When Ta₄Fe₅Ge in P4/mmm, #123 (on the lattice of V4Fe5Ge) is calculated with LDA, the density of states within about 0.2 eV of the Fermi energy is 0.828 states/eV per atom, the spin polarisation near the Fermi level is 45.71 % and the largest atomic spin magnetic moment is 0.872 μB.

We ran r2SCAN on Mg2ZnO3 in Cmc21 and found that its electron m* (∥ c) is 0.34 m0, its effective mass of electrons along the crystallographic b axis is 0.35 m0 and its m_e*[100] is 0.35 m0.

We ran HISS on the (110) surface of MnRh2Al in Fm-3m (8.4 Å film) and found that its total magnetic moment per atom is 1.28 μB/atom.

We ran r2SCAN on InRu2Al3 in P4/mmm and found that its minimum optical phonon frequency ω_min at the Γ point (imaginary modes negative) is 85.82 cm⁻¹.

When W6B3C in Amm2 is calculated with HSE12, the volume per atom is 11.3 Å^3/atom.

We ran r²SCAN+U on FePtPaO₆ in P3̄1c, #163 and found that its highest spin moment in any atom-centred sphere is 4.02 μB, its mean spin-splitting energy over the uppermost 1 eV of the occupied bands is 0.026 eV, its avg. spin splitting (CBM to CBM + 1 eV) is 0.015 eV and its ΔE (lowest non-altermagnetic order minus lowest altermagnetic order) is 5.9 meV per magnetic atom.

We ran HSE06 on V_Sb in InSbS in C2/m, #12 and found that its trap level E_t − E_v (0/−1) is 0.51 eV, its trap depth E_c − E_t (0/−1) is 0.90 eV, its trap level E_t − E_v (−1/−3) is 1.26 eV and its trap depth E_c − E_t (−1/−3) is 0.15 eV.

We ran HSE06, of the electrons alone, at long wavelengths on Cu₂Ti₃Nb₂O₁₂ in P2₁/c, #14 and found that its refractive index is 2.264 and its optical birefringence is 0.138.

We ran r2SCAN on Rb₃YSb₂O₆ in P3̄m1, #164 and found that its distance to the convex hull is 0.0 meV per atom, its atomisation energy per atom is 4.53 eV per atom, its theoretical density is 4.69 g/cm3 and its formation energy per atom including spin-orbit coupling is -2.153 eV per atom.

We ran SevenNet-l3i5 (machine-learned potential) on Ba₃Au₂Zn₂As₄ in P3̄m1, #164 and found that its formation enthalpy is -0.80 eV per atom.

We ran r2SCAN on TaPt₈Zn₂ in C2/m, #12 and found that its optical reflectivity R at 450 nm is 58 %, its optical reflectivity R at 550 nm is 58 %, its optical reflectivity R at 633 nm is 59 % and its optical reflectivity R at 650 nm is 59 %.

We ran r2SCAN on IrCu2Al4 in Cmmm and found that its mean Ir Bader volume is 33.2 Å3, its mean Cu Bader volume is 19.3 Å3 and its mean Al Bader volume is 7.1 Å3.

When electrons in the conduction band of SrAl₂Sb₂ in R3̄m, #166 is calculated with r²SCAN + SOC (remark: The undoped crystal's own electrons and holes change the coefficient by 10 μV/K or more up to 10¹⁹ per cm³ at 300 K, up to 10¹⁹ at 600 K and up to 10²⁰ at 900 K, and the second set's often at heavier doping and lower temperature too. Those values hang on the gap, and on giving electrons and holes the same relaxation time. r2SCAN usually makes a gap too narrow. HSE06 gives these bands a gap of 0.29 eV), the Seebeck coefficient S at T = 900 K and doping concentration 1e+18 cm⁻³ is -59 uV/K, the Seebeck coefficient S at T = 900 K and doping concentration 1e+19 cm⁻³ is -104 uV/K, the Seebeck coefficient S at T = 900 K and doping concentration 1e+20 cm⁻³ is -218 uV/K and the Seebeck coefficient S at T = 900 K and doping concentration 1e+21 cm⁻³ is -88 uV/K.

We ran r²SCAN+rVV10 on TlI-type SnS and found that its mean Bader charge on tin atoms is 1.04 e and its mean Bader charge on sulfur atoms is -1.04 e.

We ran r2SCAN on Nb7B6C3 in Cmmm and found that its single-axis rms displacement u_rms (Nb, 0 K) is 0.030 Å, its single-axis rms displacement u_rms (B, 0 K) is 0.053 Å and its single-axis rms displacement u_rms (C, 0 K) is 0.051 Å.

We ran r²SCAN+U on Na₂TiF₅ in P2₁/c, #14 and found that its opposite-spin valence band edge below the VBM is 4.24 eV and its opposite-spin conduction band edge above the CBM is 0.63 eV.